## Ni4AlSi (C2/m)
r²SCAN results
formation energy relative to the convex hull: 89 meV atom⁻¹
crystal binding energy relative to isolated atoms: 4.92 eV/atom
DOS at E$_F$: 0.56 per eV per atom
unrenormalized Sommerfeld coefficient γ$_0$: 7.86 mJ/(mol K²)
mass per unit volume: 7.34 g cm⁻³